| Compound | Symmetry | Theory | Result |
|---|---|---|---|
| Nd₂Pd₃Sb₄ | P2₁/m | r²SCAN+rVV10 | cell volume (Z = 2) 416.7 Å³; volume per atom 23.15 Å³ |
| spinel CaS₄Y₂ | - | DFT-r2SCAN | cell volume (56 atoms) 1515 Å³ |
| NbW₃ | Ama2 | r²SCAN+rVV10 | unit-cell volume (16 atoms) 265.0 Å³ |
| Al₂GaIr₂PdTi₃ | Amm2 | DFT-r2SCAN | conventional cell volume (18 atoms) 274.1 Å³ |